Calculated properties

CrNp2Cl8 [C2/m, monoclinic] | r2SCAN+U+rVV10 | in-plane mh* 3.1 m_0 | density of states effective mass of holes 5.6 m_0 | effective valence band density of states (300 K) 3.3e+20 per cm³ | valence-band separation Ev1 − Ev2 within the VBM spin channel 1.23 eV | energy separation between the spin-up and spin-down valence-band maxima 0.36 eV